Simulation summary

CsCaUCl6 (space group P-31c) | HSE06 | magnitude of the largest U magnetic moment within atomic spheres 2.72 Bohr magnetons
Y3Sc4Ga4 (space group Immm) | r2SCAN | nearest-neighbour Ga–Ga distance 2.71 angstrom | d_NN(Sc–Ga) 2.77 angstrom | d_NN(Y–Ga) 3.15 angstrom
Hg0.4375Cd0.5625Se/In0.875Al0.125As0.6875P0.3125 on GaSb(110) | HSE06 + spin-orbit coupling | band offset VBM(Hg0.4375Cd0.5625Se) − VBM(In0.875Al0.125As0.6875P0.3125) -0.345 eV | calculated band gap of Hg0.4375Cd0.5625Se 0.612 eV | calculated band gap of In0.875Al0.125As0.6875P0.3125 0.539 eV
Ba2Mg2Zn (space group C2/c) | r2SCAN | net magnetization 0.06 Bohr magnetons per atom